DFT results

tetragonal ZnBeGe₂As₄ [I4̄2m], self-trapped hole (STH); DFT-r2SCAN (remark: no self-trapped carrier was found); trapping energy 0.00 eV
CoGa(110)/Ni₃Si(110); r²SCAN+rVV10; work of separation 3.81 J/m²; shortest distance across 2.31 Å; contact potential 0.533 eV
orthorhombic Li₄CaB₁₀O₂₀H₄ [Pnc2], point defect Vac_{O}, 4c site (0.39, 0.09, 0.06), most favorable growth conditions for this defect; r²SCAN with HSE06 band edges (remark: further charges may be stable); formation energy with Fermi level in mid gap 4.21 eV
CaS, Ca migration by the vacancy mechanism, rock-salt, charge -2; DFT-HSE06 (remark: not checked against measurements); migration barrier (one hop, over the shortest distance, 4.03 Å) 1.84 eV
rock salt YS [Fm3̄m]; r²SCAN+rVV10, quasi-harmonic to first order; mean linear thermal expansion at 300 K by r2SCAN 11.0 10⁻⁶/K; mean linear thermal expansion from 300 to 1000 K by r2SCAN 11.8 10⁻⁶/K; mean Grüneisen parameter at 300 K by r2SCAN 1.80; thermal pressure coefficient at 300 K by r2SCAN 3.30 MPa/K
Ca7Au3 [P63mc]; DFT-r2SCAN; electrons per atom (filled shells, Au 5d) 9.9; band centre from the Fermi level (filled shells, Au 5d) -4.90 eV
rhombohedral NpY₃Cs₃Se₈ [R3̄m]; r²SCAN+rVV10 shifted to the HSE06 gap; refractive index at long wavelengths 2.23; electronic permittivity 4.95; refractive index at 589 nm 2.37; birefringence at long wavelengths 0.127; birefringence at 589 nm 0.194; onset of direct absorption at 1 per μm 2.54 eV
MnInTaO6 [P42nm]; r²SCAN+U; energy of formation -2.37 eV/atom
orthorhombic Rh₈La₂As [Amm2]; DFT-r2SCAN; reflectance (450 nm) 57 %; reflectance (550 nm) 60 %; reflectance (633 nm) 65 %; reflectance (650 nm) 66 %
monoclinic Mo₂SSe₂Te [Pm], +2% equibiaxial strain in (001), other strain components zero; HSE06+D3; lowest optical phonon at the zone centre (negative if imaginary) 104.0 cm⁻¹
KCa2BiCl8 [P2/m]; r²SCAN+rVV10; energy above hull 52 meV/atom; cohesive energy 3.70 eV/atom; density 2.90 g/cm³; formation energy with spin-orbit coupling -2.131 eV/atom
rhombohedral BeK₄P₂ [R3̄m]; r²SCAN+rVV10; highest phonon frequency 900 cm-1; highest longitudinal phonon frequency at gamma 900 cm-1; mean phonon frequency 182 cm-1; Debye temperature of the mean phonon frequency 350 K; widest phonon gap 487 cm-1; zero point energy 33.9 meV/atom
weberite InNiNa₂F₇; r²SCAN+U; mean electron mass 0.60 m_e
triclinic Rb₂In₂Te₆O₁₆ [P1̄], point defect Hᵢ, growth conditions giving the lowest defect formation energy; r²SCAN with HSE06 band edges; formation energy with Fermi level in mid gap 0.47 eV
orthorhombic HfZn₂O₄ [Imma]; TASK; hole mass (harmonic mean over directions) 1.456 m_e
triclinic InTlP₂Se₆ [P1̄]; vdW-DF2; calculated least direct gap 1.09 eV